At the r2SCAN with HSE06 band edges level, scandium-site zirconium in BiScO4 (bismuth scandium oxide) (space group Cmmm, no. 65) (remark: further charges may be stable) shows a donor level (+1/0) above Ev of 1.74 eV and a donor level (+1/0) below Ec of 0.01 eV.

At the r2SCAN with HSE06 band edges level, Si on Ga's site in SrLaGa3O7 (space group Cmm2) (site 4d at 0.14 0 0.48) (remark: further charges may be stable) shows a transition level (+1/-1) above Ev of 4.63 eV and a transition level (+1/-1) below Ec of 0.41 eV.

At the r2SCAN with HSE06 band edges level, tin-site indium in TiSn2O4 (titanium tin oxide) (space group P42/mbc, no. 135) shows a donor level (+1/0) above Ev of 0.75 eV, a donor level (+1/0) below Ec of 1.21 eV, an acceptor level (0/-1) above Ev of 0.85 eV and an acceptor level (0/-1) below Ec of 1.11 eV.

At the HSE06 hybrid DFT level, oxygen-site nitrogen adjacent to an interstitial hydrogen atom in beta-gallium oxide shows a triple donor level (+3/+2) above Ev of 0.88 eV, a triple donor level (+3/+2) below Ec of 3.30 eV, a transition level (+2/0) above Ev of 1.16 eV and a transition level (+2/0) below Ec of 3.02 eV.

According to r2SCAN with HSE06 band edges, oxygen-site chlorine in magnesium peroxide (MgO2) (space group Pa-3, no. 205) has a donor level (+1/0) above Ev of 2.03 eV, a donor level (+1/0) below Ec of 4.33 eV, an acceptor level (0/-1) above Ev of 3.39 eV and an acceptor level (0/-1) below Ec of 2.96 eV.

According to DD-RSH-CAM, molybdenum on the tellurium site in In2MoO4(TeO3)2 (space group P21/c, no. 14) (reduced coordinates (0.39, 0.23, 0.76), position 4e) has a double donor level (+2/+1) above Ev of 2.13 eV, a double donor level (+2/+1) below Ec of 2.66 eV, a donor level (+1/0) above Ev of 2.99 eV, a donor level (+1/0) below Ec of 1.80 eV, an acceptor level (0/-1) above Ev of 3.35 eV and an acceptor level (0/-1) below Ec of 1.44 eV.

According to DD-RSH-CAM, zinc-site aluminum in Cu2ZnSnSeS3 (space group P1, no. 1) has a donor level (+1/0) above Ev of 1.53 eV and a donor level (+1/0) below Ec of 0.01 eV.

At the r2SCAN with HSE06 band edges level, N on O's site in Bi10Mo3O24 (space group C2) (site 4c at 0.18 0.14 0.84) (remark: further charges may be stable) shows a triple donor level (+3/+2) above Ev of 0.27 eV, a triple donor level (+3/+2) below Ec of 3.55 eV, a transition level (+2/-1) above Ev of 1.11 eV and a transition level (+2/-1) below Ec of 2.70 eV.